Simulation summary

According to DFT (r2SCAN), wolframite-type gallium tantalate (P2/c) has a band edge's slope at 300 K (valence edge at a fixed lattice) of 0.49 meV/K, a band edge's zero point shift (valence edge at a fixed lattice) of 313 meV and a band edge's shift at 300 K (valence edge at a fixed lattice) of 393 meV.

According to DFT (r2SCAN), the potassium holmium sulfide KHoS2 (R-3m) has a band edge's slope at 300 K (valence edge at a fixed lattice) of 0.26 meV/K, a band edge's zero point shift (valence edge at a fixed lattice) of 91 meV and a band edge's shift at 300 K (valence edge at a fixed lattice) of 138 meV.

According to DFT (r2SCAN), the zinc beryllium selenide Zn3BeSe4 (P-43m) has a band edge's slope at 300 K (conduction edge at a fixed lattice) of -0.21 meV/K, a band edge's zero point shift (conduction edge at a fixed lattice) of -33 meV and a band edge's shift at 300 K (conduction edge at a fixed lattice) of -79 meV.

According to DFT (r2SCAN), the titanium tin oxide TiSnO4 (I4_1md) has a band edge's slope at 300 K (valence edge at a fixed lattice) of 0.21 meV/K, a band edge's zero point shift (valence edge at a fixed lattice) of 236 meV and a band edge's shift at 300 K (valence edge at a fixed lattice) of 264 meV.

According to DFT (r2SCAN), Cu2AlBS4 (I-4) has a band edge's slope at 300 K (conduction edge at a fixed lattice) of -0.23 meV/K, a band edge's zero point shift (conduction edge at a fixed lattice) of -64 meV and a band edge's shift at 300 K (conduction edge at a fixed lattice) of -109 meV.

At the DFT (r2SCAN) level, corundum-type Mg4Ta2O9 (P-3c1) shows a band edge's slope at 300 K (conduction edge at a fixed lattice) of -0.29 meV/K, a band edge's zero point shift (conduction edge at a fixed lattice) of -305 meV and a band edge's shift at 300 K (conduction edge at a fixed lattice) of -342 meV.

At the DFT (r2SCAN) level, cubic SrF2 (Fm-3m) shows a band edge's slope at 300 K (valence edge at a fixed lattice) of 1.26 meV/K, a band edge's zero point shift (valence edge at a fixed lattice) of 467 meV and a band edge's shift at 300 K (valence edge at a fixed lattice) of 689 meV.

According to DFT (r2SCAN), dysprosium aluminate (Pnma) has a band edge's slope at 300 K (valence edge at a fixed lattice) of 0.31 meV/K, a band edge's zero point shift (valence edge at a fixed lattice) of 285 meV and a band edge's shift at 300 K (valence edge at a fixed lattice) of 330 meV.

At the DFT (r2SCAN) level, the indium selenide In2Se5 (Cc) shows a band edge's slope at 300 K (conduction edge at a fixed lattice) of -0.38 meV/K, a band edge's zero point shift (conduction edge at a fixed lattice) of -37 meV and a band edge's shift at 300 K (conduction edge at a fixed lattice) of -129 meV.